First-principles data

Q: What does DFT (r2SCAN) give for Hf4N3 in No. 12?
A: The unit cell volume (14 atoms) is 184.7 Å³ and the volume per atom is 13.19 Å³.

Q: What does r2SCAN+D3(BJ) give for PtSeSO8 in Cm?
A: The volume of the unit cell (22 atoms) is 299.4 Å³.

Task: estimate the HSE06+D3(BJ) result for Hf3S4Te2 in No. 12.
Answer: unit cell volume (18 atoms) 440.4 Å³

Task: estimate the SevenNet-l3i5 (machine-learned potential) result for InNi2Pt in No. 119.
Answer: cell volume 116.5 Å³ and number of formula units Z 2

Q: What does hybrid DFT (HSE06) give for MgCN2 in No. 122?
A: The unit cell volume (Z = 4) is 120.3 Å³.

Task: estimate the DFT (r2SCAN) result for Ti in P6/mmm.
Answer: volume of the unit cell (3 atoms) 51.45 Å³

Q: What does DFT (r2SCAN) give for Pb7SiO16 in No. 71?
A: The unit-cell volume is 637.4 Å³ and the number of formula units Z is 2.

Task: estimate the rev-vdW-DF2 result for Ge4Bi2TaNbO12 in P1 (remark: doubtful: the cells may differ in a second way, such as a distortion that only some of them made, so their differences needn't come from the stated change).
Answer: conventional cell volume 331.5 Å³ and number of formula units Z 1

Q: What does r2SCAN+U+rVV10 give for (NH4)2Fe3(P2O7)2·2H2O in No. 14?
A: The unit cell volume is 694.9 Å³, the number of formula units Z is 2 and the volume per atom is 9.390 Å³.

Task: estimate the DFT (r2SCAN) result for Cr12Ga2Mn3Se24 in No. 119.
Answer: unit cell volume (Z = 2) 1781 Å³

Q: What does r2SCAN+rVV10 give for AgKSe in No. 129?
A: The unit cell volume is 152.4 Å³, the number of formula units Z is 2 and the volume per atom is 25.40 Å³.

Q: What does r2SCAN+U give for Cr5O12 in Pbcn?
A: The cell volume V (Z = 4) is 960.8 Å³.

Task: estimate the DFT (r2SCAN) result for V2HfS4 in No. 53.
Answer: unit cell volume (Z = 2) 254.1 Å³ and volume per atom 18.15 Å³

Task: estimate the DFT (r2SCAN) result for Ni3B2O6 in No. 58.
Answer: cell volume V (22 atoms) 198.9 Å³

Q: What does PET-MAD-S 1.6 (machine-learned potential) give for Mg5HgSe2Te4 in P3m1?
A: The cell volume V (Z = 1) is 377.6 Å³ and the volume per atom is 31.47 Å³.

Q: What does DFT-PBE give for NbSiAs in No. 129?
A: The unit cell volume (Z = 2) is 97.98 Å³.

Q: What does DFT (r2SCAN) give for SnCdNi2La4 in No. 11?
A: The volume of the unit cell (Z = 2) is 450.1 Å³.

Q: What does DFT-PBE give for Ta2Si3C5 in R3m?
A: The unit-cell volume (hexagonal axes, Z = 3) is 361.4 Å³ and the volume per atom is 12.05 Å³.

Task: estimate the DFT-PBEsol result for AlLiSi in No. 129.
Answer: volume of the conventional unit cell (6 atoms) 104.6 Å³

Q: What does DFT-PBEsol give for geikielite (MgTiO3) in R-3?
A: The conventional cell volume (hexagonal axes) is 306.5 Å³ and the number of formula units Z is 6.

Task: estimate the r2SCAN+rVV10 result for Ga5As4P in P-4m2.
Answer: volume of the conventional unit cell 1760 Å³, number of atoms in the cell 80 and volume per atom 22.00 Å³

Task: estimate the hybrid DFT (HSE06) result for SnCa2O4 in No. 139.
Answer: unit cell volume 192.3 Å³, number of formula units Z 2 and volume per atom 13.73 Å³

Q: What does PET-OMat-S (machine-learned potential) give for BiMgKBr6 in No. 149?
A: The volume of the conventional unit cell (9 atoms) is 334.9 Å³.

Task: estimate the MACE-MPA-0+D3(BJ) (machine-learned potential) result for Sb2Se2Te in No. 160.
Answer: volume of the conventional unit cell (hexagonal axes) 418.9 Å³ and number of atoms in the cell 15